Calculated properties

crystal	symmetry	theory	remark	result
Ti2Ir3Ru3	P-3m1	hybrid DFT (HSE06)	-	cell volume (16 atoms) 224.7 Å³
AuPd2Ge	Fm-3m	WC	-	volume of the conventional unit cell (Z = 4) 250.3 Å³
Sr3Ga2O6	I4/mmm	r2SCAN0	-	cell volume V (Z = 2) 293.7 Å³
orthorhombic GdCl3	Cmcm	DFT (r2SCAN)	-	unit cell volume 406.1 Å³; number of atoms in the cell 16
tetragonal CsCaP	P4/nmm	r2SCAN+D4	-	volume of the unit cell (6 atoms) 208.2 Å³
hexagonal Hf6NiSb2	P-62m	DFT (r2SCAN)	-	unit cell volume (Z = 1) 183.7 Å³
trigonal Ag5Cu4	P-3m1	DFT-PBEsol	-	unit-cell volume 130.2 Å³; number of atoms in the cell 9
monoclinic AlGa3N4	Cc	DFT-PBEsol	-	cell volume 356.3 Å³; number of formula units Z 4
tetragonal NdPaO4	P4/mmm	DFT (r2SCAN)	-	unit cell volume (6 atoms) 81.84 Å³
BiXeF9	P1	r2SCAN+D4	-	conventional cell volume (11 atoms) 175.6 Å³
tetragonal V4W3	I4/mmm	PET-OMAD-S (machine-learned potential)	-	conventional cell volume (14 atoms) 197.8 Å³; volume per atom 14.13 Å³
monoclinic YCuGeS3	P21/m	DFT (r2SCAN)	-	cell volume V (12 atoms) 253.5 Å³
SrLa2Hg3	P4/mmm	PET-MAD-S 1.6 (machine-learned potential)	-	cell volume (6 atoms) 182.1 Å³
monoclinic CsKLa2O4	Pm	DFT (r2SCAN)	-	cell volume 161.8 Å³; number of formula units Z 1
CoAu2NiIn	P3m1	MACE-MPA-0 (machine-learned potential)	-	unit cell volume 88.78 Å³; number of formula units Z 1
α-quartz GeO2	-	DFT-PBEsol	-	volume of the unit cell (Z = 3) 122.7 Å³
MnFe2Ni	I4/mmm	HSE12s	doubtful	volume of the unit cell (Z = 2) 109.1 Å³
Nb2Mo3	I4/mmm	DFT (r2SCAN)	-	conventional cell volume 164.7 Å³; number of formula units Z 2
(PH4)Cl·3HF	P1	r2SCAN+rVV10	-	cell volume V 127.2 Å³; number of formula units Z 1; volume per atom 10.60 Å³
triclinic Cu3(P2O7)2	P-1	DFT (r2SCAN)	-	cell volume V (Z = 1) 227.6 Å³; volume per atom 10.84 Å³
tetragonal AgAuI2	I4/mcm	DFT (LDA)	-	volume of the unit cell 402.4 Å³; number of atoms in the cell 16; volume per atom 25.15 Å³
PtTe	P63/mmc	mBEEF	-	unit cell volume (4 atoms) 83.62 Å³; volume per atom 20.90 Å³
bcc Fe	-	EAM (force field)	-	cell volume (2 atoms) 23.28 Å³
hexagonal SrBi2O(BO3)2	P63	DFT (r2SCAN)	-	volume of the conventional unit cell (72 atoms) 981.4 Å³; volume per atom 13.63 Å³